Calculated properties

With PBEsol, we obtain for ceria (CeO2) (+2% biaxial strain in (001), no Poisson relaxation) a lowest zone-center optical phonon frequency (negative if imaginary) of 246.2 cm⁻¹.

Calculations on BaIr (Pnma) with r2SCAN yield a formation energy of -0.3 eV/atom.